Sn₅SiN₈ (R-3m)
functional: hybrid DFT (HSE06)
conventional cell volume (hexagonal axes): 511.6 Å³
number of formula units Z: 3
volume per atom: 12.18 Å³

Ta-Ni compound Ta₂Ni (I4/mmm)
functional: DFT (r2SCAN)
conventional cell volume: 92.55 Å³
number of formula units Z: 2

niobium zirconium titanium oxide (Nb₂ZrTiO₈) (Pmm2)
functional: MACE-MPA-0 (machine-learned potential)
conventional cell volume: 132.7 Å³
number of formula units Z: 1
volume per atom: 11.06 Å³

rubidium rhenium oxide (Rb₄Re₂O₉) (C2/c)
functional: r²SCAN0
conventional cell volume: 1112 Å³
number of atoms in the cell: 60

ferroelectric NaNO₂
functional: SevenNet-0 (machine-learned potential)
conventional cell volume (8 atoms): 110.7 Å³
volume per atom: 13.84 Å³

HgPb₄SSe₄ (R3m)
functional: PET-OMat-S (machine-learned potential)
remark: doubtful: it relaxed to a cell whose proportions differ from the given one's by over 8%
conventional cell volume (hexagonal axes, 30 atoms): 1114 Å³
volume per atom: 37.14 Å³

ScAlBr6 (R3)
functional: r²SCAN+rVV10
conventional cell volume (hexagonal axes, Z = 3): 683.0 Å³
volume per atom: 28.46 Å³

Cd2GeSn3Se6 (C2/m)
functional: rev-vdW-DF2
conventional cell volume: 623.8 Å³
number of atoms in the cell: 24